Computed values

Task: estimate the r2SCAN meta-GGA result for C15 SrPd2.
Answer: cell volume V 485.0 Å³ and number of formula units Z 8

Q: What does HSE06+D3 give for Bi4Sb2Se4S2Te3 in P-1?
A: The unit-cell volume (Z = 1) is 446.9 Å³ and the volume per atom is 29.79 Å³.

Task: estimate the DFT (PBE) result for Al1 Ga1 In2 S3 Se3 in P1.
Answer: conventional cell volume 222.6 Å³ and number of formula units Z 1

Q: What does r2SCAN meta-GGA give for CaHfO3 (calcium hafnate) in Cmcm?
A: The cell volume V (20 atoms) is 248.6 Å³ and the volume per atom is 12.43 Å³.

Task: estimate the r2SCAN+rVV10 result for TlCuUTe3 in Cmcm.
Answer: cell volume 737.3 Å³, number of atoms in the cell 24 and volume per atom 30.72 Å³

Task: estimate the DFT (PBEsol) result for Nb3Ge (niobium-germanium) in Cmcm.
Answer: cell volume 267.1 Å³ and number of formula units Z 4

Task: estimate the r2SCAN meta-GGA result for F4 I1 K1 O1 in P1.
Answer: cell volume V 122.6 Å³, number of formula units Z 1 and volume per atom 17.52 Å³

Q: What does PET-OMat-S (machine-learned potential) give for ordered BeZnS0.5Te1.5 in Pm?
A: The cell volume V is 189.6 Å³, the number of atoms in the cell is 8 and the volume per atom is 23.70 Å³.

Task: estimate the r2SCAN meta-GGA result for Co4 Mn1 Sn1 Zr2 in R-3m.
Answer: cell volume V (hexagonal axes, 24 atoms) 353.8 Å³

Q: What does r2SCAN+rVV10 give for Ge1 S3 Sn1 in P21/c?
A: The unit cell volume (Z = 4) is 490.0 Å³ and the volume per atom is 24.50 Å³.

Q: What does PET-MAD-S 1.6 (machine-learned potential) give for Au1 Li1 S1 in P63/mmc?
A: The unit cell volume is 109.3 Å³, the number of formula units Z is 2 and the volume per atom is 18.22 Å³.

Q: What does OFR2 give for Ba3 Ge1 O5 in P-43m?
A: The conventional cell volume (Z = 1) is 168.8 Å³.